CuMg2Ta2O8 (space group C2/c); r2SCAN+U; copper 3d occupation number per atom 9.1; mean energy of the filled copper 3d states measured from the valence band edge -3.18 eV; tantalum 5d occupation number per atom 2.3; mean energy of the filled tantalum 5d states measured from the valence band edge -3.83 eV; oxygen 2p occupation number per atom 5.1; mean energy of the filled oxygen 2p states measured from the valence band edge -2.54 eV
CoO2 (space group Pbcn); r2SCAN+U; cobalt 3d occupation number per atom 7.1; occupied Co 3d band centre relative to EF -3.20 eV; oxygen 2p occupation number per atom 4.8; occupied O 2p band centre relative to EF -4.13 eV
TaMnRuSi (space group F-43m); r2SCAN; silicon 3p occupation number per atom 2.9; occupied Si 3p band centre relative to EF -4.81 eV
Cu5Zn2Al2 (space group C2/m); r2SCAN; copper 3d occupation number per atom 9.8; occupied Cu 3d band centre relative to EF -3.74 eV; zinc 3d occupation number per atom 10; occupied Zn 3d band centre relative to EF -8.06 eV; aluminum 3p occupation number per atom 3.0; occupied Al 3p band centre relative to EF -4.31 eV
As2Se (space group P-3m1); r2SCAN+rVV10; arsenic 4s occupation number per atom 1.8; occupied As 4s band centre relative to EF -11.25 eV; arsenic 4p occupation number per atom 3.0; occupied As 4p band centre relative to EF -4.58 eV; selenium 4p occupation number per atom 4.3; occupied Se 4p band centre relative to EF -3.92 eV
Li2CaSn (space group Fm-3m); r2SCAN; tin 5s occupation number per atom 1.6; occupied Sn 5s band centre relative to EF -7.77 eV; tin 5p occupation number per atom 4.4; occupied Sn 5p band centre relative to EF -2.34 eV